Simulation summary

formula & space group & theory & result \\
\hline
intermetallic Ti₆Rh₂MnCo₃ & I4mm & MACE-MPA-0 (machine-learned potential) & volume of the conventional unit cell (24 atoms) 329.2 Å³ \\
ytterbium nickel phosphide Yb₂Ni₁₂P₇ & P-6 & RPBE & volume of the conventional unit cell 267.1 Å³; number of atoms in the cell 21 \\
potassium sodium thallium chloride KNa₂TlCl₄ & P2/m & r²SCAN & cell volume (8 atoms) 214.9 Å³ \\
Al₃Cu₂CoZrSc₂ & Amm2 & GGA-PBEsol & unit cell volume (Z = 2) 287.8 Å³; volume per atom 15.99 Å³ \\
Sb2S3 & C2/m & LDA & cell volume V (20 atoms) 457.3 Å³ \\
SnS2 & P21 & MS0 & unit cell volume 366.6 Å³; number of atoms in the cell 12 \\
Tl2Zn2O3 & R32 & r²SCAN+rVV10 & conventional cell volume (hexagonal axes) 391.4 Å³; number of formula units Z 3; volume per atom 18.64 Å³ \\
Hf2TiMoC4 & C2/m & GGA-PBEsol & unit cell volume 176.6 Å³; number of formula units Z 2 \\
intermetallic Zr₃Mo₃GaSn & R3 & MACE-MPA-0 (machine-learned potential) & volume of the conventional unit cell (hexagonal axes, 24 atoms) 442.9 Å³ \\
copper aluminum tin sulfide Cu₁₃Al₂SnS₁₆ & I-42m & r²SCAN & unit-cell volume 1154 Å³; number of atoms in the cell 64 \\
1T-TaS2 & P-3m1 & LDA & volume of the unit cell 53.71 Å³; number of atoms in the cell 3 \\
intermetallic TiMnPt & Pnma & r²SCAN & unit cell volume 183.4 Å³; number of atoms in the cell 12 \\
intermetallic CsKAu₂ & P-6m2 & r²SCAN+rVV10 & conventional cell volume 145.1 Å³; number of formula units Z 1 \\
In₃P₂As & P3m1 & r²SCAN & unit cell volume (6 atoms) 159.8 Å³; volume per atom 26.63 Å³ \\
BaS₂F₁₀ & C2/c & r²SCAN+rVV10 & volume of the unit cell (52 atoms) 740.5 Å³; volume per atom 14.24 Å³ \\
CsLiMgS2 & C2/m & HSE & cell volume V (20 atoms) 503.4 Å³; volume per atom 25.17 Å³ \\